Calculated properties

[DFT-r2SCAN] La6Ru2Ga [C2/m]: reflectance (450 nm) = 58 %, reflectance (550 nm) = 59 %, reflectance (633 nm) = 57 %, reflectance (650 nm) = 56 %